First-principles data

## CuPtAl2 in Cmmm
N12 results
min. optical phonon freq. at Γ (imag. as negative): 110.5 cm-1

## Ba3LaN4 (barium lanthanum nitride) in I4/mmm, #139
PBEsol results
min. optical phonon freq. at Γ (imag. as negative): -86.37 cm-1